First-principles data

crystal	symmetry	method	result
W2Ta	Fmmm	PET-MAD-S 1.6 (machine-learned potential)	unit cell volume 198.5 Å³; number of formula units Z 4; volume per atom 16.54 Å³
ordered In0.4Ga0.4Al0.2P	R3m, #160	PBE+D3(BJ)	unit cell volume (hexagonal axes, 30 atoms) 673.9 Å³
Cr3Si	Pm-3n	DFT (PBEsol)	unit cell volume (Z = 2) 88.96 Å³
TiMoSi2	Immm, #71	DFT (r2SCAN)	unit cell volume 114.3 Å³; number of formula units Z 2
DyNiGe3	Cmmm, #65	DFT (r2SCAN)	unit cell volume (20 atoms) 355.4 Å³
La2YMn3P3O3	Cmme, #67	DFT (r2SCAN)	conventional cell volume 845.3 Å³; number of formula units Z 4
zincblende indium nitride	-	DFT (r2SCAN)	volume of the unit cell (8 atoms) 124.9 Å³; volume per atom 15.62 Å³
K3AuC4N4	R3c, #161	DFT (PBEsol)	volume of the conventional unit cell (hexagonal axes, Z = 6) 1440 Å³
Rb2PtTe2	Immm, #71	DFT (r2SCAN)	cell volume V (10 atoms) 353.8 Å³
OsMo17N36	Cm, #8	DFT (r2SCAN)	volume of the unit cell (Z = 2) 1022 Å³
Y2Te5O13	P-1, #2	DFT (r2SCAN)	unit cell volume 623.6 Å³; number of atoms in the cell 40
MgTiTeO6	P321, #150	DFT (r2SCAN)	cell volume (Z = 3) 287.8 Å³
RbLaS2	R-3m, #166	DFT (PBEsol)	cell volume (hexagonal axes, 12 atoms) 356.8 Å³
ordered ZnS0.25Se0.75	Pm, #6	DFT (PBEsol)	conventional cell volume 172.8 Å³; number of atoms in the cell 8
Zr2RuIn	P4/mmm, #123	PET-MAD-S 1.6 (machine-learned potential)	unit cell volume 80.53 Å³; number of atoms in the cell 4
In3Al3GaSbAs6	Cm	DFT (PBEsol)	unit-cell volume 719.5 Å³; number of atoms in the cell 28; volume per atom 25.69 Å³
Y5Pd4Ga	P4/mmm, #123	DFT (r2SCAN)	unit cell volume 217.0 Å³; number of formula units Z 1
Pt2Cu5	C2/m, #12	DFT (r2SCAN)	volume of the conventional unit cell (Z = 2) 177.4 Å³
BaGaGeH	P3m1, #156	MACE-MPA-0 (machine-learned potential)	unit-cell volume (4 atoms) 86.56 Å³
SrRuFeO6	P312	DFT (r2SCAN)	cell volume V 117.9 Å³; number of formula units Z 1
Nb3Mo2Co	Cmmm	DFT (PBEsol)	unit cell volume 372.7 Å³; number of atoms in the cell 24
Al3PAs2	I-4m2, #119	PBE+D3(BJ)	unit-cell volume 263.9 Å³; number of atoms in the cell 12
Lu2Sc4SiS5	C2/m, #12	DFT (r2SCAN)	conventional cell volume (24 atoms) 453.1 Å³
SBr2 (sulfur dibromide)	Aea2, #41	r²SCAN+rVV10	cell volume V 379.4 Å³; number of formula units Z 4; volume per atom 31.62 Å³